compound  space group  method  formation energy [eV per atom]  experiment
Rb4Y3ScS8  R-3m  r2SCAN+rVV10  -2.13  -
Mg3Si2O5(OH)4  P6_3cm  r2SCAN+rVV10  -2.46  Mg3Si2O5(OH)4 (chrysotile): formation enthalpy = -4366 kJ/mol (298 K)
Cu2Au6In  C2/m  r2SCAN  -0.06  -
ScGe2GaSeS4  Cm  LDA  -0.81  -
CaCO3 (calcium carbonate)  C2/m  HSE06  -2.30  CaCO3 (phase not stated): formation enthalpy = -1207.1 kJ/mol (298 K, polymorph not named, listed separately from calcite)
Ca2RhIrO6  C2/m  r2SCAN  -1.92  -
rock-salt SnTe  Fm-3m  AM05  -0.28  formation enthalpy = -60.67 kJ/mol
ErMoB4  Pbam  r2SCAN  -0.70  -